First-principles data

r²SCAN+rVV10 predicts that Si0.8Mg0.2O1.4N0.267 glass (remark: a learned potential made the glass) has a Cahill-Pohl minimum thermal conductivity at 300 K of 1.2 W/(m K), a Cahill-Pohl minimum thermal conductivity at high temperature of 1.5 W/(m K), a longitudinal speed of sound of 6.87 km/s and a transverse speed of sound of 4.02 km/s.